{"formula": "ThP2", "sg": "P21/m, #11", "xc": "r²SCAN", "cell volume (6 atoms) [Å³]": 134.0, "volume per atom [Å³]": 22.34}
{"formula": "GaCaGeH", "sg": "P3m1, #156", "xc": "PET-OMAD-S (machine-learned potential)", "cell volume [Å³]": 67.72, "number of atoms in the cell": 4, "volume per atom [Å³]": 16.93}
{"formula": "La6SbAs2Br6", "sg": "P-31m, #162", "xc": "rev-vdW-DF2", "cell volume (Z = 1) [Å³]": 495.3}
{"formula": "C10H10Cl4N2Pt", "sg": "C2/m, #12", "xc": "r2SCAN+D3(BJ)", "cell volume [Å³]": 617.1, "number of atoms in the cell": 54}
{"formula": "Ga4CdSb4Te", "sg": "R3m, #160", "xc": "PET-OMat-S+D3(BJ) (machine-learned potential)", "cell volume (hexagonal axes, 30 atoms) [Å³]": 896.8}
{"formula": "NiZnSrSi2N", "sg": "F222, #22", "xc": "GGA-PBEsol", "cell volume [Å³]": 367.1, "number of formula units Z": 4}
{"formula": "Al2PAs", "sg": "P-4m2, #115", "xc": "SevenNet-0 (machine-learned potential)", "cell volume [Å³]": 88.44, "number of formula units Z": 1, "volume per atom [Å³]": 22.11}
{"formula": "OsTi4La7O21", "sg": "P-3c1, #165", "xc": "r2SCAN+U", "cell volume (Z = 2) [Å³]": 828.3}